DFT results

Formula & Symmetry & Theory & Remark & Result \\
\hline
Ti3VCr2N6 & C2/m & r2SCAN+rVV10 & another spin order may be lower & net moment 6.34 μB/formula unit \\
CrMg3O6 & #148 & r²SCAN & - & net magnetic moment per formula unit 0.00 μB \\
Pd12Pr2As7 & #147 & r²SCAN & 4f moments left out & total magnetic moment 0.00 μB/formula unit \\
Mg2Lu5Li5O12 & #22 & r2SCANh & - & net moment per formula unit 0.00 μB \\
VTiSiC & #164 & r²SCAN & - & total magnetic moment per formula unit 0.00 μB \\
K2NiF4-type CoSr2O4 & - & r²SCAN & the magnetic order is undecided & magnetic moment 2.19 μB per formula unit \\
VMg2Se4F & #11 & r2SCAN+rVV10 & the magnetic order is undecided & total magnetic moment 0.00 μB/formula unit \\
SnIrLi2 & #216 & r²SCAN & - & net magnetic moment per formula unit 0.00 μB \\
MnLiCl3 & #12 & r2SCAN+U+rVV10 & - & net magnetic moment per formula unit 0.00 μB \\
TaK2SbO6 & #195 & r²SCAN & - & net moment 0.00 μB per formula unit \\
Be3Ru2 & #127 & r²SCAN & - & total magnetic moment per formula unit 0.00 μB \\
NiAs-type chromium(II) telluride & - & HSEsol & - & total magnetic moment 3.98 μB per formula unit \\